{"compound": "K2GeH6", "space_group": "P-3m1", "method": "PET-OMat-S+D3(BJ) (machine-learned potential)", "volume of the unit cell (9 atoms) [Å³]": 111.0}
{"compound": "sodium triniobate", "space_group": "Pccm, No. 49", "method": "r²SCAN", "volume of the unit cell [Å³]": 260.4, "number of atoms in the cell": 24}
{"compound": "Cu2ReTi2H2", "space_group": "I4mm, No. 107", "method": "r²SCAN", "conventional cell volume [Å³]": 150.9, "number of atoms in the cell": 14, "volume per atom [Å³]": 10.78}
{"compound": "InBP2", "space_group": "P3m1", "method": "revPBE", "cell volume (4 atoms) [Å³]": 75.50}
{"compound": "CoTaB2", "space_group": "Pnma, No. 62", "method": "GGA-PBE", "unit cell volume (Z = 4) [Å³]": 152.8, "volume per atom [Å³]": 9.550}
{"compound": "Al2Hg2Sr", "space_group": "Fmmm, No. 69", "method": "GGA-PBEsol", "unit-cell volume [Å³]": 458.3, "number of atoms in the cell": 20}
{"compound": "In4Al2P5As", "space_group": "P3m1", "method": "r²SCAN", "cell volume [Å³]": 291.5, "number of formula units Z": 1}
{"compound": "HgAlGaTe2Se2", "space_group": "P1", "method": "HSE", "unit cell volume (7 atoms) [Å³]": 207.2}